Cs2BeHfSe4 (Fddd) was studied in r2SCAN+rVV10, where its Bader partial charge averaged over Cs sites equals 0.82 e, its Bader partial charge averaged over Be sites equals 1.61 e, its Bader partial charge averaged over Hf sites equals 1.92 e and its Bader partial charge averaged over Se sites equals -1.29 e.
Within PBEsol, Ge-site Si (Si_Ge) (site 1 of 3) in Pt2Ni12Ge7 (P-6) (substituted fraction x = 1/14) is found to have a ΔE_sub of -0.68 eV.
VRh5Al4 (P4/mmm) was studied in r²SCAN, where its shear modulus equals 102 GPa, its elastic modulus equals 263 GPa, its Poisson's ratio (μ) equals 0.29, its volumetric mass density equals 8.39 g/cm3, its K equals 213 GPa and its universal elastic anisotropy index equals 0.93.
Within r2SCAN+rVV10, C26H36Cd2N2S6 (P-1) is found to have a stiffness matrix element C11 of 26.8 GPa, a stiffness matrix element C12 of 6.0 GPa, a stiffness matrix element C13 of 8.1 GPa, a stiffness matrix element C22 of 18.9 GPa, a stiffness matrix element C23 of 11.6 GPa and a stiffness matrix element C33 of 18.1 GPa.